Simulation summary

- In<sub>2</sub>V<sub>2</sub>O<sub>7</sub> in C2/m, (110)-oriented surface: r²SCAN surface energy 0.91 J/m2
- Y3Si5 on Si(110), with segregated Hf: r2SCAN with HSE06 band edges (remark: this method failed its lab check) n-type Schottky barrier 0.44 eV, p-type Schottky barrier 0.67 eV
- C<sub>12</sub>H<sub>11</sub>ClN<sub>2</sub>O in P2<sub>1</sub>: r2SCAN+rVV10 electron effective mass for density of states calculations 18 mₑ, conduction-band effective DOS at 300 K 1.9e+21 cm^-3, E<sub>CB2</sub> − E<sub>CB1</sub> 0.00 eV, effective hole mass 9.1 mₑ, hole DOS mass m<sub>dh</sub> 7.6 mₑ, effective density of states for holes at T = 300 K 5.3e+20 cm^-3
- AuIn3O6 in P-1: HSE theoretical E<sub>g</sub> (direct) 2.99 eV, bandgap calculated with spin–orbit coupling (SOC) 2.62 eV, volumetric mass density 8.62 g/cm³, decomposition energy ΔE<sub>d</sub> (compound minus competing phases) 52 meV atom⁻¹
- Y<sub>2</sub>SnSe<sub>4</sub> in C2/m, (100)-oriented surface, top layer a half layer of Sn, then Se: r2SCAN+rVV10 Δz of surface Sn (positive away from the slab center) -0.37 Å
- Ag2SI4 in I4/m: GGA-PBEsol static k value 15.3
- Pt<sub>7</sub>Cu in Fm-3m, (001) biaxial strain, ε = +1%: rMS-RPBEl N(E) within ~0.2 eV of E<sub>F</sub> 1.199 states/eV per atom
- Cs<sub>2</sub>PoI<sub>6</sub> in Fm-3m: r2SCAN+rVV10 enthalpy of formation -1.01 eV per atom
- Ca<sub>2</sub>RuP<sub>4</sub> in P2<sub>1</sub>/c: r²SCAN enthalpy of formation -0.96 eV per atom
- Ge3O3N2 in Cmc21, temperature: 300, bands: hse06, carriers: electrons, doping: 19: AMSET (r2SCAN's bands fitted to HSE06's, with spin-orbit coupling) AMSET-predicted Seebeck coefficient α at 300 K for 10¹⁹ cm⁻³ electron doping -161 μV K⁻¹, peak n-type thermoelectric power factor S²σ at 300 K from AMSET 3.6 μW/(cm K²), AMSET-calculated best-axis power factor (PF) at 300 K, maximized over electron concentration 3.8 μW/(cm K²), ratio of the maximum n-type power factor along the best axis to the worst-axis power factor at the same carrier concentration (AMSET, 300 K) 1.2, maximum figure of merit zT under electron doping at 300 K using an assumed lattice thermal conductivity 0.10
- Tm<sub>2</sub>NiSn<sub>6</sub> in Cmmm: r²SCAN principal EFG component V<sub>zz</sub> at the Ni site -2.23 ×10²¹ V/m², nickel electric field gradient (EFG) asymmetry parameter 0.01, absolute value of eQV_zz/h at the nickel nucleus 8.72 MHz, position of the highest-frequency peak in the nickel NQR spectrum 4.36 MHz
- K<sub>2</sub>ScInO<sub>4</sub> in P-6m2, (0001) biaxial strain, ε = +2%: r²SCAN strain energy 8.680 meV atom⁻¹, mean in-plane stress σ<sub>∥</sub> (positive = tensile) 4.983 GPa
- amorphous arsenic-antimony-tellurium (16 at.% As, 23 at.% Sb and 61 at.% Te): HSE (remark: a learned potential made the glass) theoretical E<sub>g</sub> (without band tails) 1.208 eV
- Tb<sub>2</sub>Ni<sub>2</sub>In in P4/mbm: r²SCAN ε<sub>1</sub> at 633 nm -4.4, dielectric loss factor ε″ at 633 nm wavelength 19
- HgSnPo in P4/nmm: r2SCAN+rVV10 spectral width of the hyperbolic regime 0.00 eV, ⟨ε<sub>2</sub>^inter⟩ (800–2500 nm) 46
- C26H26Br2O2P2 in P-1: r2SCAN+rVV10 principal EFG component V<sub>zz</sub> at the Br site 11.1 ×10²¹ V/m², bromine electric field gradient (EFG) asymmetry parameter 0.41, absolute value of eQV_zz/h at the bromine nucleus 83.1 MHz, position of the highest-frequency peak in the bromine NQR spectrum 42.7 MHz
- K<sub>3</sub>MoF<sub>6</sub> in Fm-3m: r2SCAN+U (remark: has imaginary modes; without LO-TO splitting) highest optical phonon frequency at Γ 556 1/cm
- HgCN<sub>2</sub> in P2<sub>1</sub>/c: r2SCAN+rVV10 electron band mass 1.20 mₑ
- Pt<sub>2</sub>RhTe<sub>6</sub> in C2/m: r2SCAN+rVV10 unscreened intraband plasma energy 2.43 eV, smallest principal Drude plasma energy ħω_p 2.02 eV, lowest plasmon energy 18.50 eV, percentage of solar radiation absorbed by an opaque slab 52 %, luminous transmittance T<sub>lum</sub> for a 10 nm thin film 24 %, spectral width of the hyperbolic regime 0.00 eV
- MnCrSe4 in P2/m: r2SCAN+rVV10 enthalpy of formation -0.69 eV per atom
- LiBiTi<sub>2</sub>O<sub>6</sub> in P4mm: r²SCAN (remark: without LO-TO splitting) highest optical phonon frequency at Γ 808 1/cm
- Ag6ZnIn3 in P21/m: r²SCAN Ag 4d PDOS per atom integrated over occupied states 9.8, silver 4d band centre (filled states only, Fermi level at zero) -5.19 eV, Zn 3d PDOS per atom integrated over occupied states 10, zinc 3d band centre (filled states only, Fermi level at zero) -7.75 eV, In 5s PDOS per atom integrated over occupied states 1.3, indium 5s band centre (filled states only, Fermi level at zero) -5.80 eV
- Co<sub>2</sub>RuIr<sub>2</sub> in P-3m1: r²SCAN volume-normalised absorption cross-section of a small spherical particle in water over 400–700 nm 7.5 μm²/μm³, volume-normalised absorption cross-section of a small spherical particle in water over 700–1350 nm 2.1 μm²/μm³
- Y<sub>2</sub>ScPt<sub>9</sub> in P4/mmm: r²SCAN ρ × λ (worst axis) 13.2 ×10⁻¹⁶ Ω m²
- Ti2Mn2CoIrSi2 in P-4m2, (100) surface, ending in TiMnCoSi over TiMnIrSi, from the bulk band edges: HSE surface EA 3.23 eV
- La<sub>2</sub>NiIr<sub>3</sub>Ga<sub>4</sub> in P-4m2: r²SCAN ⟨ε<sub>2</sub>^inter⟩ (800–2500 nm) 39
- hexagonal Na3Sb in P63/mmc: r2SCAN+rVV10 mean Bader charge on sodium atoms 0.78 e, mean Bader charge on antimony atoms -2.33 e
- RuRh2Pt2 in Immm: r²SCAN volume-normalised absorption cross-section of a small spherical particle in water over 400–700 nm 7.0 μm²/μm³, volume-normalised absorption cross-section of a small spherical particle in water over 700–1350 nm 1.4 μm²/μm³
- BaTiO3 in P63/mmc, (10-11) surface, ending in BaO2 (out of BaO3) over Ba, from the bulk band edges: r²SCAN VBM depth below vacuum 4.46 eV
- Ba<sub>2</sub>CuHgO<sub>4</sub> in P4/mmm: r2SCAN+U Ba 5p PDOS per atom integrated over occupied states 5.9, occupied Ba 5p band center relative to the valence band maximum -11.53 eV, Cu 3d PDOS per atom integrated over occupied states 9.2, occupied Cu 3d band center relative to the valence band maximum -3.86 eV, Hg 5d PDOS per atom integrated over occupied states 9.6, occupied Hg 5d band center relative to the valence band maximum -7.65 eV
- Ca4CdO5 in C2/m: r²SCAN Cd 4d PDOS per atom integrated over occupied states 10, occupied Cd 4d band center relative to the valence band maximum -6.38 eV, O 2p PDOS per atom integrated over occupied states 5.4, occupied O 2p band center relative to the valence band maximum -1.16 eV
- Ag2CuAsS4 in I-42m: derived from AFQMC on cohesion (with the RPA's size correction) electron correlation contribution to the cohesive energy 1.89 eV per atom